CsCaInO3 (space group Cmcm, orthorhombic) by r2SCAN -> distance to the convex hull 2 meV per atom, cohesive energy per atom 4.47 eV atom⁻¹, theoretical density 5.29 g/cc